{"formula": "trigonal ZnPb₂S₃", "sg": "P3m1, no. 156", "xc": "MACE-MPA-0 (machine-learned potential)", "volume of the conventional unit cell (6 atoms) [Å³]": 176.9, "volume per atom [Å³]": 29.49}
{"formula": "luzonite-type In₀.₂₅Ga₀.₇₅N", "xc": "DFT (PBEsol)", "volume of the conventional unit cell [Å³]": 98.58, "number of atoms in the cell": 8}
{"formula": "monoclinic SnAl₃Mg₁₀", "sg": "Cm, no. 8", "xc": "PET-MAD-S 1.6 (machine-learned potential)", "volume of the conventional unit cell [Å³]": 604.8, "number of atoms in the cell": 28}
{"formula": "orthorhombic Ti₃NbN₄", "sg": "Pmmm, no. 47", "xc": "r2SCAN meta-GGA", "volume of the conventional unit cell (Z = 1) [Å³]": 78.53}